Sc3PdGa3 (Cmcm), spin-orbit: if heavy; r2SCAN with the coupling to phonons; Sommerfeld constant from r2SCAN with any spin-orbit coupling correction included 19.17 mJ/(mol K²)
BaCaBiBr (R-3m); r2SCAN; average volume per atom 39.9 Å^3/atom
Sr3Si4P6 (P21/m); r2SCAN with spin–orbit coupling; SOC-induced valence-band spin splitting 0.00 meV; VB spin-splitting coefficient α 0.00 eV Å; CB spin splitting 0.00 meV; linear spin-splitting coefficient of the conduction band 0.00 eV Å
triclinic ordered FeTe<sub>0.75</sub>Se<sub>0.25</sub> (P1); r2SCAN+rVV10; shear modulus 17.5 GPa; Young's modulus 41.9 GPa; Poisson's ratio (μ) 0.20; ρ<sub>calc</sub> 5.94 g/cm³; bulk modulus B 21.2 GPa; A^U 1.0